Calculated properties

Ca4PbS5 [No. 12]
functional: DFT (r2SCAN)
electron DOS effective mass: 0.78 m_e
300 K effective density of conduction-band states NC: 1.7e+19 cm⁻³
ΔE to next CB: 0.59 eV
mh*: 1.9 m_e
density of states effective mass of holes: 1.8 m_e
VB effective density of states at 300 K: 5.8e+19 cm⁻³

CrVO4 [Imma]
functional: r2SCAN+U
electron DOS effective mass: 3.1 m_e
300 K effective density of conduction-band states NC: 1.4e+20 cm⁻³
splitting between the lowest CB and the next like-spin CB: 0.00 eV
mh*: 1.7 m_e
density of states effective mass of holes: 1.9 m_e
VB effective density of states at 300 K: 6.6e+19 cm⁻³